DFT results

formula; symmetry; case; functional; binding energy relative to the valence band maximum [eV]
delafossite CuInO2; R-3m; In 3d5/2 core level; HSE06; 440.99
tetragonal PdS; -; Pd 3d5/2 core-level photoemission; HSE06; 333.78